Calculated properties

Sr₂RhPtAl₄ (space group Amm2); r²SCAN; CIE L*: 75; a* coordinate in CIELAB color space: 5; b*: 14; colour coordinate C* (CIELAB): 15
Sc₂PdGa (space group Fm3̄m); r²SCAN; CIE L*: 66; a* coordinate in CIELAB color space: -1; b*: 0.00; colour coordinate C* (CIELAB): 1
V₅Ru₃ (space group Cmmm); r²SCAN; CIE L*: 82; a* coordinate in CIELAB color space: 0.00; b*: -2; colour coordinate C* (CIELAB): 2
SrRuPF (space group P4/nmm); r²SCAN; CIE L*: 70; a* coordinate in CIELAB color space: -1; b*: 6; colour coordinate C* (CIELAB): 6
SrCu₂GeP (space group I4mm); r²SCAN; CIE L*: 69; a* coordinate in CIELAB color space: 3; b*: -2; colour coordinate C* (CIELAB): 3
CaRh₄Si₂ (space group P4₂/mnm); r²SCAN; CIE L*: 81; a* coordinate in CIELAB color space: -1; b*: -3; colour coordinate C* (CIELAB): 3
CaPtGeSi (space group Cmcm); r²SCAN; CIE L*: 68; a* coordinate in CIELAB color space: 4; b*: -4; colour coordinate C* (CIELAB): 6
SrPt₂AlGe (space group P4/nmm); r²SCAN; CIE L*: 80; a* coordinate in CIELAB color space: 2; b*: 15; colour coordinate C* (CIELAB): 15